Task: estimate the rev-vdW-DF2 result for Sn₂SeTe₃ (Imm2, no. 44).
Answer: unit-cell volume 767.5 Å³ and number of formula units Z 4

Q: What does r2SCAN meta-GGA give for Ga₂₄RuB₇N₃₂ (P1, no. 1)?
A: The volume of the unit cell is 657.3 Å³, the number of formula units Z is 1 and the volume per atom is 10.27 Å³.

Task: estimate the r2SCAN meta-GGA result for Bi₃O₃(AsO₄) (R3m, no. 160).
Answer: cell volume V (hexagonal axes) 511.8 Å³ and number of atoms in the cell 33

Q: What does MACE-MPA-0 (machine-learned potential) give for Sc₂Ru₃Ni₃C₂ (P4̄m2, no. 115)?
A: The unit cell volume is 126.1 Å³, the number of atoms in the cell is 10 and the volume per atom is 12.61 Å³.

Q: What does EAM (force field) give for ZrTi5Fe4Cu2 (I4/mmm)?
A: The cell volume V (24 atoms) is 347.0 Å³.

Task: estimate the GAM result for Li₆ZrSn (Amm2, no. 38).
Answer: unit cell volume 315.2 Å³, number of atoms in the cell 16 and volume per atom 19.70 Å³

Q: What does r2SCAN meta-GGA give for Ba₄PtAu (P4/mmm, no. 123)?
A: The unit cell volume (6 atoms) is 236.1 Å³.

Q: What does r2SCAN meta-GGA give for CsSm(CO₃)₂ (C2/c, no. 15)?
A: The cell volume V is 593.2 Å³ and the number of formula units Z is 4.

Task: estimate the r2SCAN meta-GGA result for HfZn₂Al (P4/mmm, no. 123).
Answer: unit cell volume (4 atoms) 64.44 Å³

Q: What does DFT (PBE) give for HfZrSi₈C₁₀ (Cm, no. 8)?
A: The cell volume is 460.8 Å³ and the number of formula units Z is 2.

Q: What does r2SCAN meta-GGA give for Pb₂C (I4̄m2, no. 119)?
A: The cell volume V (12 atoms) is 299.5 Å³.

Task: estimate the r2SCAN+U result for CaMnTc₂O₆ (Pmn2₁, no. 31).
Answer: volume of the conventional unit cell 223.4 Å³ and number of formula units Z 2

Task: estimate the N12 result for Mg₄CuAg (P4/mmm, no. 123).
Answer: cell volume V (Z = 1) 108.6 Å³

Task: estimate the BEEF-vdW result for Ba₆Sr₂CaZn₃ (Cmm2, no. 35).
Answer: volume of the conventional unit cell (Z = 2) 1091 Å³ and volume per atom 45.45 Å³

Task: estimate the PET-OMAD-S (machine-learned potential) result for PbZr₃O₄F₆ (Fm3̄m, no. 225).
Answer: unit-cell volume (Z = 8) 1294 Å³

Q: What does rVV10 give for CdI2-type NiO₂ (remark: doubtful: it relaxed to a cell whose proportions differ from the given one's by over 8%)?
A: The unit-cell volume (Z = 1) is 29.91 Å³.

Task: estimate the r2SCAN meta-GGA result for cubic Laves phase ZrCr₂.
Answer: unit cell volume 401.5 Å³ and number of formula units Z 8

Task: estimate the optB88-vdW result for AlB2-type ZrB2 (P6/mmm).
Answer: volume of the unit cell 30.92 Å³, number of formula units Z 1 and volume per atom 10.31 Å³

Q: What does r2SCAN meta-GGA give for AcGaO₃ (Pm3̄m, no. 221)?
A: The unit cell volume is 61.50 Å³, the number of formula units Z is 1 and the volume per atom is 12.30 Å³.

Task: estimate the r2SCAN+rVV10 result for Zr₂CN (R3̄m, no. 166).
Answer: cell volume (hexagonal axes, Z = 3) 150.1 Å³

Task: estimate the r2SCAN+U result for delafossite CuGaO2 (R-3m).
Answer: unit cell volume (hexagonal axes, 12 atoms) 131.0 Å³

Task: estimate the DFT (PBEsol) result for Pb2HfZrO6 (Fm-3m).
Answer: unit cell volume 561.5 Å³, number of formula units Z 4 and volume per atom 14.04 Å³

Task: estimate the r2SCAN+rVV10 result for Cs₂CuVS₄ (Imm2, no. 44).
Answer: cell volume V (16 atoms) 450.9 Å³ and volume per atom 28.18 Å³

Task: estimate the r2SCAN meta-GGA result for Na₄PtO₅ (I4/m, no. 87).
Answer: unit cell volume 239.6 Å³ and number of formula units Z 2

Q: What does r2SCAN meta-GGA give for SnTaSe₂ (P6₃/mmc, no. 194)?
A: The cell volume V is 188.9 Å³ and the number of atoms in the cell is 8.

Task: estimate the HSE06 hybrid DFT result for stannite CuZn2GaSe4 (I-42m).
Answer: unit cell volume (16 atoms) 362.6 Å³

Q: What does HSE06 hybrid DFT give for PtO(OH) (Pmn2₁, no. 31)?
A: The cell volume V is 76.64 Å³ and the number of atoms in the cell is 8.

Task: estimate the r2SCAN+rVV10 result for Fe₄Pt₃Pd₂ (C2/m, no. 12).
Answer: unit cell volume (Z = 2) 249.8 Å³ and volume per atom 13.88 Å³

Task: estimate the r2SCAN meta-GGA result for Ba₃CeAcO₆ (P3m1, no. 156).
Answer: volume of the conventional unit cell 213.0 Å³ and number of atoms in the cell 11

Task: estimate the DFT (PBEsol) result for TiIrGe (Pnma, no. 62).
Answer: unit cell volume 180.0 Å³ and number of formula units Z 4

Task: estimate the r2SCAN+U result for MnAlF₇ (P2₁/c, no. 14).
Answer: volume of the unit cell (36 atoms) 411.8 Å³

Q: What does r2SCAN meta-GGA give for VSi₂O₂N₃ (Cmcm, no. 63)?
A: The unit cell volume is 295.7 Å³ and the number of atoms in the cell is 32.